Computed values

Q: What does GGA-PBEsol give for InGaAlSb3 (P3m1, No. 156)?
A: The unit cell volume is 184.9 Å³ and the number of formula units Z is 1.

Q: What does GGA-PBEsol give for Sr2IrPtO6 (P-3m1, No. 164)?
A: The unit-cell volume (10 atoms) is 138.3 Å³.

Q: What does r²SCAN give for LiAgTe (Pnma, No. 62)?
A: The volume of the unit cell is 272.3 Å³, the number of atoms in the cell is 12 and the volume per atom is 22.69 Å³.

Task: estimate the DFT-LDA result for Sr2NCl (R-3m).
Answer: unit cell volume (hexagonal axes) 259.2 Å³ and number of atoms in the cell 12

Task: estimate the GGA-PBEsol result for Cs4PtO4 (I4/m, No. 87).
Answer: cell volume V 425.7 Å³ and number of formula units Z 2

Q: What does MACE-MPA-0+D3(BJ) (machine-learned potential) give for CsLiSnBr6 (P312, No. 149)?
A: The unit cell volume is 337.2 Å³ and the number of atoms in the cell is 9.

Task: estimate the PET-OMat-S (machine-learned potential) result for In6Te4Se3S (P1, No. 1).
Answer: unit-cell volume (14 atoms) 404.8 Å³ and volume per atom 28.91 Å³

Task: estimate the r²SCAN result for Co2HfGe2 (I4/mmm, No. 139).
Answer: unit cell volume 141.3 Å³ and number of atoms in the cell 10

Q: What does PET-MAD-S 1.6 (machine-learned potential) give for Hf2NbIrO8 (Cmm2, No. 35)?
A: The volume of the unit cell (24 atoms) is 286.5 Å³.

Q: What does optB88-vdW give for Nb4SnC2P (P-6m2)?
A: The volume of the unit cell is 119.4 Å³ and the number of formula units Z is 1.

Task: estimate the GGA-PBE result for cubic PbTiO3.
Answer: unit-cell volume 62.94 Å³ and number of formula units Z 1

Task: estimate the PET-MAD-S 1.6 (machine-learned potential) result for antifluorite Rb2Se.
Answer: unit cell volume (12 atoms) 518.9 Å³